First-principles data

According to HSE06+SOC, mobile electrons in Cs₂TeOF₄ in Cmcm has a Seebeck coefficient α for a doping density of 1e+18/cm³ at 900 K of -786 μV/K, a Seebeck coefficient α for a doping density of 1e+19/cm³ at 900 K of -587 μV/K, a Seebeck coefficient α for a doping density of 1e+20/cm³ at 900 K of -388 μV/K and a Seebeck coefficient α for a doping density of 1e+21/cm³ at 900 K of -188 μV/K.

At the r2SCAN meta-GGA level, the (211) facet of Pt₇Sc in Fm3̄m shows a surface energy γ of 1.92 J m⁻².